First-principles data

According to r2SCAN+U, titania-II has a conventional cell volume of 123.1 Å³, a number of formula units Z of 4 and a volume per atom of 10.26 Å³.
At the DFT-PBE level, InSc2N3 in P-3m1, no. 164 shows a unit cell volume (6 atoms) of 71.86 Å³.